compound	symmetry	system	functional	mean isomer shift against CaSnO3 or SnO2 [mm/s]
intermetallic Y3NiSn7	No. 38	119Sn Mössbauer spectroscopy	r2SCAN	2.16
Ca3Zn2Sn7	P2/m	119Sn Mössbauer spectrum	r2SCAN	2.36
Sr2MgGa4Sn3	P-4m2	119Sn Mössbauer spectrum	r2SCAN	2.01
intermetallic HfFe6Sn6	No. 191	119Sn Mössbauer spectroscopy	r2SCAN	1.73